DFT results

## La2YScO in P4/mmm
r²SCAN+rVV10 results
ΔE_hull: 36 meV per atom
cohesive energy per atom: 5.25 eV per atom
DOS at E_F: 0.70 per eV per atom
γ_bare: 8.30 mJ/(mol K²)
theoretical density: 5.70 g/cc

## CuAuSbTe in R-3m
DFT (r2SCAN) results
ΔE_hull: 105 meV per atom
cohesive energy per atom: 3.03 eV per atom
DOS at E_F: 0.47 per eV per atom
γ_bare: 4.40 mJ/(mol K²)
theoretical density: 8.89 g/cc
formation enthalpy with spin-orbit coupling: -0.001 eV per atom

## yttrium phosphide Y₂P in Pnma, #62
DFT (r2SCAN) results
ΔE_hull: 94 meV per atom
cohesive energy per atom: 5.04 eV per atom
DOS at E_F: 0.57 per eV per atom
γ_bare: 4.02 mJ/(mol K²)
theoretical density: 4.69 g/cc

## lanthanum iridium silicide La₃Ir₂Si₄ in C2/m, #12
DFT (r2SCAN) results
ΔE_hull: 51 meV per atom
cohesive energy per atom: 5.94 eV per atom
DOS at E_F: 0.63 per eV per atom
γ_bare: 13.32 mJ/(mol K²)
theoretical density: 7.67 g/cc
formation enthalpy with spin-orbit coupling: -0.974 eV per atom

## Pd2PtAgB in P4/mmm
DFT (r2SCAN) results
ΔE_hull: 50 meV per atom
cohesive energy per atom: 4.77 eV per atom
DOS at E_F: 0.10 per eV per atom
γ_bare: 1.20 mJ/(mol K²)
theoretical density: 12.08 g/cc
formation enthalpy with spin-orbit coupling: -0.174 eV per atom

## intermetallic Ta₃W₂Cr in Cmmm, #65
DFT (r2SCAN) results
ΔE_hull: 62 meV per atom
cohesive energy per atom: 7.23 eV per atom
DOS at E_F: 0.74 per eV per atom
γ_bare: 10.44 mJ/(mol K²)
theoretical density: 16.35 g/cc
formation enthalpy with spin-orbit coupling: -0.014 eV per atom

## Mn4Pd5Zn in P4/mmm
DFT (r2SCAN) results
ΔE_hull: 0.0 meV per atom
cohesive energy per atom: 4.04 eV per atom
DOS at E_F: 0.14 per eV per atom
γ_bare: 3.3 mJ/(mol K²)
theoretical density: 9.33 g/cc

## intermetallic GdCdSn₂ in P4/mmm, #123
DFT (r2SCAN) results
ΔE_hull: 0.0 meV per atom
cohesive energy per atom: 3.36 eV per atom
DOS at E_F: 0.38 per eV per atom
γ_bare: 3.52 mJ/(mol K²)
theoretical density: 8.42 g/cc
formation enthalpy with spin-orbit coupling: -0.463 eV per atom

## barium platinum germanide Ba₄Pt₃Ge in Pmm2, #25
DFT (r2SCAN) results
ΔE_hull: 79 meV per atom
cohesive energy per atom: 4.43 eV per atom
DOS at E_F: 0.41 per eV per atom
γ_bare: 7.68 mJ/(mol K²)
theoretical density: 8.06 g/cc
formation enthalpy with spin-orbit coupling: -0.760 eV per atom

## Mn₃IBr₇ in Cm, #8
r²SCAN+U+rVV10 results
ΔE_hull: 130 meV per atom
DOS at E_F: 0.53 per eV per atom
γ_bare: 13.6 mJ/(mol K²)
theoretical density: 4.52 g/cc
formation enthalpy with spin-orbit coupling: -0.911 eV per atom

## yttrium nickel rhodium germanide YNiRhGe₂ in P4/nmm, #129
DFT (r2SCAN) results
ΔE_hull: 0.0 meV per atom
cohesive energy per atom: 5.26 eV per atom
DOS at E_F: 0.33 per eV per atom
γ_bare: 3.95 mJ/(mol K²)
theoretical density: 7.99 g/cc

## intermetallic Sc₃TaRh₄ in P4/mmm, #123
DFT (r2SCAN) results
ΔE_hull: 58 meV per atom
cohesive energy per atom: 6.10 eV per atom
DOS at E_F: 0.58 per eV per atom
γ_bare: 10.88 mJ/(mol K²)
theoretical density: 9.19 g/cc
formation enthalpy with spin-orbit coupling: -0.879 eV per atom